{"compound": "orthorhombic TlAgF4", "space_group": "Cmmm, orthorhombic", "method": "DFT-r2SCAN", "unit cell volume (Z = 2) [Å³]": 200.5}
{"compound": "orthorhombic Tl2SeS", "space_group": "Fmmm, orthorhombic", "method": "r²SCAN+rVV10", "conventional cell volume (32 atoms) [Å³]": 867.5, "volume per atom [Å³]": 27.11}
{"compound": "Mn3CdO4", "space_group": "Pmmm", "method": "DFT-PBEsol", "remark": "not the ground state", "unit cell volume [Å³]": 90.86, "number of formula units Z": 1}
{"compound": "Cu2Sb", "space_group": "Fm-3m", "method": "MACE-MPA-0 (machine-learned potential)", "unit cell volume (Z = 4) [Å³]": 225.0}
{"compound": "tetragonal LaYO2Br2", "space_group": "P4mm, tetragonal", "method": "r²SCAN+rVV10", "unit cell volume [Å³]": 124.3, "number of formula units Z": 1, "volume per atom [Å³]": 20.72}
{"compound": "orthorhombic TiSiGe", "space_group": "F222, orthorhombic", "method": "DFT-PBE", "cell volume V [Å³]": 363.9, "number of atoms in the cell": 24, "volume per atom [Å³]": 15.16}
{"compound": "monoclinic MnSbS2Br", "space_group": "C2/m, monoclinic", "method": "r²SCAN+U+rVV10", "unit cell volume (Z = 4) [Å³]": 463.2}
{"compound": "monoclinic ScGa7N8", "space_group": "Cm, monoclinic", "method": "DFT-r2SCAN", "unit-cell volume [Å³]": 375.7, "number of atoms in the cell": 32, "volume per atom [Å³]": 11.74}